DFT results

r2SCAN run on Hf₂ZrNi₄As₄ in Pm finished: mean Bader charge (Hf) = 1.65 e, mean Bader charge (Zr) = 1.60 e, mean Bader charge (Ni) = -0.22 e, mean Bader charge (As) = -1.01 e
r2SCAN run on HfCuSi₂ in P4/nmm finished: mean Bader charge (Hf) = 1.52 e, mean Bader charge (Cu) = -0.27 e, mean Bader charge (Si) = -0.62 e
r2SCAN run on Ca₄SiN₄ in P1̄ finished: mean Bader charge (Ca) = 1.43 e, mean Bader charge (Si) = 3.05 e, mean Bader charge (N) = -2.19 e
r2SCAN run on Ca₂RhPd in P4/mmm finished: mean Bader charge (Ca) = 1.29 e, mean Bader charge (Rh) = -1.37 e, mean Bader charge (Pd) = -1.22 e